Calculated properties

DFT-r2SCAN predicts that Y$_3$Au$_2$Zn$_3$ (Cmcm, orthorhombic) has an average Bader volume of Y of 16.9 Å³, an average Bader volume of Au of 28.6 Å³ and an average Bader volume of Zn of 20.9 Å³.
r2SCAN + spin-orbit coupling gives Cs$_3$(B$_{12}$H$_{12}$)Br (R$\bar{3}$m, rhombohedral) a valence-band spin-splitting energy of 0.00 meV, a spin-splitting parameter α of the valence band of 0.00 eV Å, a conduction-band spin splitting of 0.00 meV and a conduction-band spin-splitting coefficient α of 0.00 eV Å.
r2SCAN+rVV10 gives a P4$_2$/mnm IrO$_2$(110)/P6$_3$22 SrTa$_4$O$_{11}$(10$\bar{1}$2) junction a shortest interfacial contact distance of 1.89 Å.
DFT-r2SCAN predicts that Rh2Al8Si (C2/m) has a free-carrier plasma energy without interband screening of 4.51 eV, a minimum unscreened plasma energy over polarizations of 4.14 eV, a position of the lowest plasmon resonance of 18.10 eV, a solar absorptance of an opaque sample of 40 %, a fraction of daylight transmitted by a 10-nm-thick film of 13 % and a width of the hyperbolic region of 0.00 eV.
r2SCAN+rVV10 predicts that Ba$_2$GdAlSe$_5$ (P$\bar{1}$, triclinic) has a per-atom electron population of the occupied Se(4p) states of 5.0 and an occupied Se 4p band center relative to the valence band maximum of -1.60 eV.
DFT-r2SCAN predicts that Pr3Rh4Sn13 (Pm-3n) has a mean Bader effective charge Q$_B$ of Pr of 1.49 e, a mean Bader effective charge Q$_B$ of Rh of -1.03 e and a mean Bader effective charge Q$_B$ of Sn of -0.03 e.
DFT-r2SCAN predicts that the (301) surface of Sc3Ni (Pnma) (no spin) has a γ$_{surf}$ of 1.43 J/m².
DFT-HSE06 gives wurtzite InP (P63mc) (+3% shear strain between [11-20] and [0001]) a lowest optical phonon frequency at Γ (imaginary shown as negative) of 55.87 cm-1.
DFT-r2SCAN gives Ba$_2$Ag$_3$In$_5$ (P$\bar{4}$m2, tetragonal) an elastic tensor component C$_{11}$ of 63.6 GPa, an elastic tensor component C$_{12}$ of 30.8 GPa, an elastic tensor component C$_{13}$ of 41.6 GPa, an elastic tensor component C$_{33}$ of 64.1 GPa and an elastic tensor component C$_{66}$ of 13.7 GPa.
DFT-r2SCAN gives Hf3Ni12Zn (P4/mmm) a hafnium 5d density of states at the Fermi energy per eV per hafnium atom of 0.11, a nickel 3d density of states at the Fermi energy per eV per nickel atom of 0.25 and a zinc 3d density of states at the Fermi energy per eV per zinc atom of 0.011.
DFT-r2SCAN predicts that ScNi$_2$Si$_3$ (I4/mmm, tetragonal) has a mean atomic volume of 14.0 Å3/atom.
r2SCAN+rVV10 with HSE06 band edges predicts that V on W's site in 2H-WS2 (P63/mmc) (in the growth that favours it most) has a formation energy for E$_F$ in the middle of the band gap of -0.39 eV.
HSE12s predicts that Ti2NbRu6Al3 (C2/m) has a DOS near E$_F$ (about ±0.4 eV) of 0.537 states/eV per atom.
rMS-RPBEl gives TaAuCuZn (F$\bar{4}$3m, cubic) (on the lattice of HfAuCuZn) a DOS near E$_F$ (about ±0.2 eV) of 0.447 states/eV per atom and a mean carrier speed at the Fermi energy of 4.657 10⁵ m/s.
r2SCAN+rVV10 predicts that CuWF$_8$ (C2/c, monoclinic) has a magnetic moment per atom of 0.00 μB per atom.
DFT-HSE06 predicts that MnGeO$_3$ (Pmma, orthorhombic) has a largest magnitude of the magnetisation integrated over one Mn-centred atomic sphere of 4.08 μ_B. Experimentally, MnGeO3 (orthopyroxene (enstatite type), Pbca) has an ordered moment of 4.37 μB (for Mn, 1.1 K, first Mn sublattice, neutron diffraction).
HSE06 + spin-orbit coupling gives the GaN/AlN heterojunction, pseudomorphic on GaN(0001) (remark: this method failed a lab check: barrier for holes) a valence band offset (first layer relative to the second layer) of 0.494 eV. Experiment gives the interface of AlN with GaN (wurtzite) a valence band offset of 0.7 eV (in size, 300 K).
r2SCAN with HSE06 band edges gives the Ba$_{\mathrm{K}}$ defect in K$_2$HfH$_6$ (P$\bar{6}$2m, hexagonal) (remark: further charges may be stable) a number of unpaired spins in charge state +1 of 0.00 and a number of unpaired spins in charge state 0 of 1.
DFT-r2SCAN gives MgZn$_2$CrN$_4$ (Pmn2$_1$, orthorhombic) (at 300 K) a median mean free path of heat carriers of 230 nm, a median group speed of heat-conducting phonon modes of 3.5 km s⁻¹ and a median τ of heat-carrying phonons of 66 ps.
DFT-PBEsol predicts that the (11-20) surface of SrBeSbH (P3m1) (4.2 Å film) has a theoretical band gap of 1.31 eV.
DFT-HSE06 gives the I$_{\mathrm{S}}$ defect (3-fold site) in marrite (AgPbAsS$_3$) (1 in 12) (remark: doubtful) a theoretical widest gap in the density of states around E$_F$ of 1.415 eV.
r2SCAN shifted to the HSE06 gap gives Ba$_2$AmTiO$_6$ (Fm$\bar{3}$m, cubic) an E$_{onset}$ (direct absorption, α = 10/μm) of 4.04 eV, a direct absorption coefficient at 589 nm of 0.00 per μm and a theoretical maximum power conversion efficiency of a 0.5 μm thick solar cell from direct absorption of 3.6 %.
DFT-HSE06 gives Pt$_3$Mg (Cmmm, orthorhombic) a lowest optical phonon frequency at Γ (imaginary shown as negative) of 79.93 cm-1.
DFT-r2SCAN predicts that DyCo3B2 (P6/mmm) has a N(E$_F$) of 0.32 per eV per atom.